First-principles data

Within r²SCAN, Li2ZnS2 in P3m1 (remark: without LO-TO splitting) is found to have a highest optical phonon frequency at Γ of 453 cm⁻¹.
RbPbCrF6 in P3 was studied in r2SCAN+U, where its Weiss temperature θW equals -0.92 K.
Within r2SCAN+rVV10, Al(SeH)Se in Pma2 is found to have an energy above hull (E_hull) of 10 meV per atom, an E_coh of 3.49 eV per atom and a theoretical density of 3.58 g/cm3.
Within r²SCAN, Fe2Sb3As in Pm is found to have a 3d-projected electron count per Fe site in the occupied bands of 6.9, a Fe 3d-band center vs. EF (occupied states) of -2.12 eV, a 5s-projected electron count per Sb site in the occupied bands of 1.7, a Sb 5s-band center vs. EF (occupied states) of -9.38 eV, a 5p-projected electron count per Sb site in the occupied bands of 3.3 and a Sb 5p-band center vs. EF (occupied states) of -3.24 eV.